Simulation summary

Formula & Space group & Method & Largest shear thickness coupling k2 [%] & Largest clamped film e31f [C/m²] & Largest harvesting figure [GPa] \\
\hline
Mg2CdZn2Se5 & Imm2 & r2SCAN+rVV10 and r2SCAN & 1.7 & 0.19 & 0.5 \\
orthorhombic LaO4Ta & - & DFT (r2SCAN) & 7.3 & 2.13 & 17.5 \\
Ni2InSbO6 & R3 & r2SCAN+U and HSE06 & 1.8 & 0.52 & 3.0 \\
MgZrRhAl & F-43m & DFT (r2SCAN) & 3.5 & 1.07 & 3.3 \\
tetragonal Li6O7Si2 & P-421m & DFT (r2SCAN) & 0.0 & 0.01 & 0 \\
CaLaMgTaO6 & Pc & DFT (r2SCAN) & 0.2 & 0.33 & 0.5 \\
tetragonal terbium silver telluride (TbAgTe2) & P-421m & r2SCAN+rVV10 and r2SCAN & 2.6 & 0.63 & 2.7 \\
triclinic Sr2B5O9(OH)·H2O & P1 & DFT (r2SCAN) & 2.4 & 0.32 & 1.6 \\
rhombohedral nickel iron tantalum oxide (Ni2FeTaO6) & R3 & r2SCAN+U and HSE06 & 14.2 & 1.66 & 15.3 \\